* Cd₆SSe₂Te₃ [Cm], antimony substitutional on tellurium (site 2 of 3), 11.1% Sb: HSE06 hybrid DFT computed max. energy gap near EF 0.756 eV, computed energy of the lowest unoccupied state relative to the highest occupied state 0.000 eV
* Ti2Fe3Sb2 [R3m], As substituting for Sb (13-fold site), 1 in 8: HSE06 hybrid DFT computed max. energy gap near EF 1.724 eV, computed energy of the lowest unoccupied state relative to the highest occupied state 1.724 eV
* bismuth nitride BiN₉ [P1̄], neutral nitrogen vacancy (site 3 of 9), 40-atom cell: r2SCAN+D3(BJ) computed max. energy gap near EF 2.256 eV, computed energy of the lowest unoccupied state relative to the highest occupied state 0.000 eV
* yttrium silver sulfide YAgS₂ [P4̄2₁m], neutral yttrium vacancy, 32-atom cell: DD-PBE0 computed max. energy gap near EF 1.928 eV, computed energy of the lowest unoccupied state relative to the highest occupied state 0.000 eV, maximum local spin moment 0.173 μ_B
* Sn2BiTaO6 [R3], Ga substituting for Sn (site 2 of 2), 1 in 8: GW (G₀W₀@HSE06) computed max. energy gap near EF 2.062 eV, computed energy of the lowest unoccupied state relative to the highest occupied state 2.062 eV
* Sr₇H₁₂Br₂ [P6̄], chlorine substitutional on bromine (15-fold site), 1 in 6: DFT (PBEsol) computed max. energy gap near EF 3.606 eV, computed energy of the lowest unoccupied state relative to the highest occupied state 3.606 eV
* Pb₅Sn₃SeTe₇ [Cm], neutral lead vacancy (site 2 of 5), 48-atom cell: HSE06 hybrid DFT computed max. energy gap near EF 0.803 eV, computed energy of the lowest unoccupied state relative to the highest occupied state 0.000 eV
* HfZrS₂Te₂, neutral hafnium vacancy in a sheet, 36-atom cell: r2SCAN meta-GGA computed max. energy gap near EF 0.515 eV, computed energy of the lowest unoccupied state relative to the highest occupied state 0.000 eV